First-principles data

According to HSE06 with spin–orbit coupling, a Si0.0625Ge0.9375/Si0.1875Ge0.8125 heterostructure, coherently strained to (001)-oriented Si0.0625Ge0.9375 has a conduction-band edge of Si0.1875Ge0.8125 above that of Si0.0625Ge0.9375 of -0.003 eV, a valence-band edge of Si0.0625Ge0.9375 above that of Si0.1875Ge0.8125 of 0.079 eV, a calculated band gap E_g of Si0.0625Ge0.9375 of 0.783 eV and a calculated band gap E_g of Si0.1875Ge0.8125 of 0.859 eV.
At the HSE06 hybrid DFT level, intermetallic ScRh4In3 (R-3m) (+6.75% shear strain between [1-100] and [0001]) shows a calculated bandgap of 0.00 eV.
According to r2SCAN meta-GGA, ScRuCuSn (F-43m) (on the lattice of ScCoCuSn) has a mean nearest-neighbor separation of 2.711 Å and an average nearest-neighbor distance at the 8-coordinate Ru site of 2.711 Å.
According to r2SCAN meta-GGA, Zr3CoAs2 (Pnma) has an average QTAIM atomic volume of Zr of 15.8 Å^3, an average QTAIM atomic volume of Co of 14.8 Å^3 and an average QTAIM atomic volume of As of 22.8 Å^3.
At the r2SCAN meta-GGA level, lithium metagermanate (Cmc21) (at 300 K) shows a κ_lat (a axis) of 9.9 W/m·K, a κ_lat (b axis) of 12 W/m·K and a phonon thermal conductivity parallel to c of 17 W/m·K.
According to PET-OMAD-S (machine-learned potential), yttrium gallium oxide (Y3GaO6) (Cmc21) has a cell volume per atom of 13.0 Å³/atom.
At the r2SCAN with spin–orbit coupling level, electron transport in potassium sodium sulfide (KNaS) (Pnma) shows an absolute Seebeck coefficient S(T = 600 K) at doping level N = 1e+18 cm⁻³ of -435 uV/K, an absolute Seebeck coefficient S(T = 600 K) at doping level N = 1e+19 cm⁻³ of -242 uV/K and an absolute Seebeck coefficient S(T = 600 K) at doping level N = 1e+20 cm⁻³ of -87 uV/K.
According to r2SCAN meta-GGA, ZnNi2O4 (I41/a) has an energy of the FM state above the lowest magnetic order (collinear or noncollinear) of 0.0 meV per magnetic atom.
At the r2SCAN+rVV10 level, Sn2AsSe (R-3m) shows a reflectance dip wavelength of 460 nm and a R at the reflectance dip of 65 %.
At the r2SCAN+rVV10 level, Gd2YO3BrF2 (P-3m1) shows an incompressibility of 66 GPa.
According to PBEsol+D3, potassium mercury indium selenide (KHg2InSe4) (I222) has a formation energy per atom of -0.58 eV/atom.
According to r2SCAN+rVV10, La(111) on ScN(001) (rock salt structure) has an interfacial spacing d of 2.59 Å.
According to HSE06 hybrid DFT, intermetallic SrRu2Ga3 (P6/mmm) has a lowest zone-center optical phonon frequency (negative if imaginary) of 60.18 cm^-1.
At the r2SCAN meta-GGA level, CoZn6 (Cmmm) shows a V_zz at the Co nucleus of 3.04 ×10²¹ V/m², a Co-site field-gradient asymmetry parameter of 0.93, an absolute value of eQV_zz/h at the cobalt nucleus of 30.9 MHz and a highest zero-field quadrupole resonance frequency of the Co nuclei of 6.00 MHz.
According to HSE06 hybrid DFT, the O 1s core level of Cu2O (Cmcm) has a BE relative to the VBM of 529.39 eV.
At the r2SCAN meta-GGA level, NiPdPtZn (I-4m2) shows a CIELAB lightness L* of 83, an a* coordinate in CIELAB color space of -2, a b* of 0.00 and a C* of 2.